{"compound": "hexagonal La (0001)/cubic CaTe (100) contact", "method": "r2SCAN+rVV10 with HSE06 band edges", "remark": "this method failed a lab check: a barrier's change between two metals on one substrate", "n-SBH [eV]": 0.13, "p-SBH [eV]": 1.90}
{"compound": "monoclinic NbTe₂ (20-1)/cubic Si (111) contact", "method": "r2SCAN+rVV10 with HSE06 band edges", "remark": "this method failed a lab check: a barrier's change between two metals on one substrate", "n-SBH [eV]": 0.02, "p-SBH [eV]": 1.10}
{"compound": "Pt on AlGaSb2(110)", "method": "r2SCAN with HSE06 band edges", "remark": "this method failed a lab check: a barrier's change between two contacts on one III–V crystal; this method failed a lab check: a barrier's change between two nitrides or other such compounds on Si or Ge", "n-SBH [eV]": 0.58}
{"compound": "SrGe on β-Ga2O3(001)", "method": "r2SCAN with HSE06 band edges", "remark": "this method failed its lab check", "n-SBH [eV]": 0.10, "p-SBH [eV]": 4.09}
{"compound": "tetragonal Mo₃B₂ (201)/monoclinic TiS₃ (001) contact", "method": "r2SCAN+rVV10 with HSE06 band edges", "remark": "this method failed a lab check: a barrier's change between two metals on one substrate", "n-SBH [eV]": 0.13, "p-SBH [eV]": 0.96}
{"compound": "ZrSi on Ga2AsSb(110)", "method": "r2SCAN with HSE06 band edges", "remark": "this method failed a lab check: a barrier's change between two contacts on one III–V crystal; this method failed a lab check: a barrier's change between two nitrides or other such compounds on Si or Ge", "n-SBH [eV]": 0.10, "p-SBH [eV]": 0.31}
{"compound": "amorphous Al0.8Mg0.2O1.4 on 4H-SiC", "method": "r2SCAN with hybrid band edges", "remark": "a learned potential made the glass; this method failed a lab check: barrier for electrons", "electron injection barrier [eV]": 0.954}
{"compound": "film of WC on α-Ga₂O₃ (0001)", "method": "r2SCAN with HSE06 band edges", "remark": "this method failed its lab check", "n-SBH [eV]": 0.81, "p-SBH [eV]": 3.82}
{"compound": "As in place of Si at the interface of NiSi2(110) on Si(110)", "system": "1.59×10¹⁴ per cm²", "method": "r2SCAN meta-GGA", "remark": "a nearly equal site gives another shift; an idealized interface; this method failed its lab check", "ΦBn [eV]": 0.08, "hole Schottky barrier height [eV]": 0.70}
{"compound": "a-Si₀.₈P₀.₂O₂.₁/4H-SiC insulator-semiconductor interface", "method": "r2SCAN with hybrid band edges", "remark": "a learned potential made the glass; this method failed a lab check: barrier for electrons", "electron injection barrier [eV]": 3.606}
{"compound": "P63/mmc Ti(10-11) on P-3m1 MgO2H2(0001)", "method": "r2SCAN+rVV10 with HSE06 band edges", "remark": "this method failed a lab check: a barrier's change between two metals on one substrate", "n-SBH [eV]": 1.53, "p-SBH [eV]": 5.02}
{"compound": "1L-TiS₃/Y (10-10)", "method": "r2SCAN+rVV10 with HSE06 band edges", "remark": "the sheet didn't stay whole; this method failed a lab check: a barrier's change between two contacts, against spectra", "n-SBH [eV]": -0.210, "p-SBH [eV]": 1.32}
{"compound": "(111)-oriented TiSi contact on (001)-oriented silicon, with carbon substituted for silicon at the interface", "system": "1.12·10¹⁴ at./cm²", "method": "HSE06 hybrid DFT", "remark": "another sort of site lies lower; an idealized interface; the same calculation in r2SCAN failed its lab check", "ΦBn [eV]": 0.51, "hole Schottky barrier height [eV]": 0.64}
{"compound": "Pm-3m BaMoO3(100) on F-43m SiC(110)", "method": "r2SCAN+rVV10 with HSE06 band edges", "remark": "this method failed a lab check: a barrier's change between two metals on one substrate", "n-SBH [eV]": 0.97, "p-SBH [eV]": 1.25}
{"compound": "fcc Al (110)/columbite CaNb₂O₆ (100) contact", "method": "r2SCAN+rVV10 with HSE06 band edges", "remark": "this method failed a lab check: a barrier's change between two metals on one substrate", "n-SBH [eV]": 3.50, "p-SBH [eV]": 1.79}
{"compound": "film of YAu on SiGe (110)", "method": "r2SCAN with HSE06 band edges", "remark": "this method failed its lab check", "n-SBH [eV]": 0.66, "p-SBH [eV]": 0.38}